Calculated properties

Within r2SCAN, orthorhombic CaAcV$_2$O$_6$ (#26) is found to have a unit cell volume of 233.8 Å³, a number of formula units Z of 2 and a volume per atom of 11.69 Å³.

Within MACE-MPA-0 (machine-learned potential), trigonal AuCu$_3$Sn$_4$ (#164) is found to have a unit cell volume (Z = 1) of 163.6 Å³.

orthorhombic Si$_6$C$_5$Sn (#25) was studied in PBEsol, where its conventional cell volume (12 atoms) equals 145.0 Å³.

HfGe (Pnma) was studied in r2SCAN, where its cell volume V equals 144.9 Å³, its number of formula units Z equals 4 and its volume per atom equals 18.11 Å³.

trigonal Ba$_4$Sr$_4$Ca$_4$H$_5$F$_{19}$ (#156) was studied in HSE06, where its unit cell volume equals 602.3 Å³, its number of formula units Z equals 1 and its volume per atom equals 16.73 Å³.

Mn2V2Se3S3 (Pm) was studied in MACE-MPA-0 (machine-learned potential), where its conventional cell volume (10 atoms) equals 182.5 Å³.

Within r2SCAN, Y4GaS3 (I4/mmm) is found to have a unit-cell volume (16 atoms) of 357.6 Å³.

monoclinic HfSe$_2$Br$_2$ (#12) was studied in BEEF-vdW, where its unit cell volume equals 601.2 Å³ and its number of atoms in the cell equals 20.

Within SevenNet-l3i5 (machine-learned potential), SiSn (P63mc) is found to have a volume of the conventional unit cell of 112.9 Å³, a number of formula units Z of 2 and a volume per atom of 28.22 Å³.

Within PBE, tetragonal KLaHf$_2$O$_6$ (#123) is found to have a cell volume V (Z = 1) of 141.7 Å³.

Within BEEF-vdW, rock-salt SrS (Fm-3m) is found to have a cell volume of 225.8 Å³ and a number of formula units Z of 4.

CsCl-type ZrRh was studied in r2SCAN, where its unit cell volume equals 35.38 Å³ and its number of formula units Z equals 1.

Within rev-vdW-DF2, AgBi2In2Pd (No. 22) is found to have a volume of the conventional unit cell of 568.9 Å³ and a number of formula units Z of 4.

tetragonal Zr$_3$Te (#123) was studied in r2SCAN+D3(BJ)-ATM, where its conventional cell volume (4 atoms) equals 88.99 Å³.

Within SevenNet-0 (machine-learned potential), tetragonal CdSnS$_2$ (#123) is found to have a cell volume of 91.68 Å³, a number of formula units Z of 1 and a volume per atom of 22.92 Å³.

rock-salt AgCl was studied in PET-OMAD-S (machine-learned potential), where its unit cell volume equals 161.5 Å³ and its number of formula units Z equals 4.